We ran r2SCAN on the zirconium ruthenium aluminum carbide Zr4RuAlC2 (space group P-6m2) (at 12 GPa) and found that its relative volume variation is -6.726 %. When NiBiNO (space group P4/nmm) (at 3 GPa) is calculated with r2SCAN, the relative volume variation is -2.572 %. When GaGe2Sb (space group I-42d) (at 3 GPa) is calculated with r2SCAN, the relative volume variation is -4.565 %. When the magnesium cadmium zinc telluride MgCd2Zn4Te7 (space group R3m) (at 1 GPa) is calculated with HSE06, the relative volume variation is -2.169 %. We ran HSE06+D3 on ordered GaSe0.75S0.25 (space group P63mc) (at 6 GPa) and found that its relative volume variation is -11.81 %.